Calculated properties

| Compound | Symmetry | Case | Theory | Remark | Result |
|---|---|---|---|---|---|
| Cr1 Pd6 Rh1 | No. 123 | - | PBEsol+DMFT | - | maximum PM-phase persistent d-shell moment 4.031 μ_B; largest instantaneous d-shell moment m<sub>inst</sub> 4.174 μ_B |
| Mo1 N5 Ti3 | No. 12 | - | r²SCAN | - | calculated density 5.81 g/cc; cohesive energy 6.32 eV per atom; density of states at the Fermi level 0.21 per eV per atom |
| Hg1 Mg1 Te4 Zn2 | No. 156 | -2% biaxial strain in the (0001) plane | PET-OMat-S (machine-learned potential) | - | lowest optical phonon frequency at Γ (imaginary shown as negative) 23.62 1/cm |
| (11-1)-oriented Al1 Cu1 S1 Se1 surface | No. 9 | terminated by Cu over S, from the bulk band edges | r²SCAN | - | E<sub>vac</sub> − E<sub>CBM</sub> 3.39 eV |
| LaCuAl | P-6m2 | on the lattice of LaPdAl | GGA-PBEsol | - | average DOS within approximately ±0.2 eV of the Fermi level 1.199 states/eV per atom; ⟨v<sub>F</sub>⟩ 2.684 10⁵ m/s |
| MgVO3 | Pnma | - | r2SCAN+U shifted to the HSE06 gap | - | calculated offset of the absorption onset above the band gap 0.09 eV; direct absorption edge (α = 10 μm⁻¹) 2.75 eV; direct optical absorption coefficient α at λ = 589 nm 2.4 per μm; ideal solar cell efficiency η (thickness L = 0.5 μm, direct absorption) 20.4 % |
| Fr2Pd3NpS6 | Fmmm | - | r2SCAN+rVV10 | - | distance to the convex hull 0.0 meV atom⁻¹; calculated density 6.20 g/cc; formation energy with SOC -1.116 eV per atom |
| As3 Sc1 Te6 | No. 160 | - | rVV10 | - | lowest optical phonon frequency at Γ (imaginary shown as negative) 12.92 1/cm |
| Al2 As1 Bi1 | No. 122 | - | r2SCAN with spin–orbit coupling | The undoped crystal's own electrons and holes change the coefficient by 10 μV/K or more up to 10¹⁸ per cm³ at 900 K, and the second set's often at heavier doping and lower temperature too. Those values hang on the gap, and on giving electrons and holes the same relaxation time. r2SCAN usually makes a gap too narrow. HSE06 gives these bands a gap of 1.08 eV | a-axis electrical conductivity per relaxation time σ/τ of the undoped material at 600 K 0.00045 ×10¹⁸ per Ω m s; a-axis electrical conductivity per relaxation time σ/τ of the undoped material at 900 K 0.021 ×10¹⁸ per Ω m s; intrinsic electrical conductivity in the c direction divided by the relaxation time at 600 K 0.00038 ×10¹⁸ per Ω m s; intrinsic electrical conductivity in the c direction divided by the relaxation time at 900 K 0.017 ×10¹⁸ per Ω m s |
| Ba2 O6 Sb1 Tl1 | No. 225 | - | r²SCAN | - | formation energy -2.11 eV per atom |
| C2 Ni1 Ti4 | No. 63 | - | r²SCAN | - | shear modulus 116 GPa; tensile modulus 290 GPa; Poisson's ratio ν 0.25; calculated density 5.26 g/cc; modulus of hydrostatic compression 195 GPa; universal anisotropy index (5G_V/G<sub>R</sub> + K<sub>V</sub>/K<sub>R</sub> − 6) 0.10 |
| Ga1 O5 Sr1 Ta1 | No. 15 | at 300 K | r²SCAN | - | lattice thermal conductivity along the a axis 4.3 W/mK; lattice thermal conductivity along the b axis 3.0 W/mK; lattice part of the thermal conductivity along c 4.2 W/mK |
| As2 Co2 Th1 | No. 129 | - | r²SCAN | - | incompressibility 158 GPa |
| Ti4NbC4 | I4/m | - | GGA-PBEsol | - | C<sub>33</sub> 491.4 GPa; C<sub>44</sub> 135.6 GPa; Poisson's ratio (Hill) 0.213; longitudinal wave velocity of the polycrystalline aggregate 9.000 km/s; isotropic aggregate V<sub>S</sub> 5.433 km/s; Debye temperature Θ<sub>D</sub> from the average sound velocity 799.0 K |
| Cl6 K1 Nb1 Rb1 | No. 163 | - | r2SCAN+rVV10 | - | effective mass of holes in the a–b plane 11 m_e; effective hole mass along the crystallographic c axis 7.3 m_e |
| Cd2 Mg1 S2 Te1 | No. 44 | - | r²SCAN | doubtful | harmonic average of the effective mass of holes over crystal directions 0.420 m_e |